Calculated properties

Within DFT (r2SCAN), As4 Au1 Pt3 Sr2 [P$\bar{4}$m2] is found to have a V$_{zz}$(Sr) of 0.63 ×10²¹ V/m², a Sr quadrupolar coupling constant C$_{Q}$ (absolute value) of 4.68 MHz and a position of the highest-frequency peak in the strontium NQR spectrum of 0.780 MHz.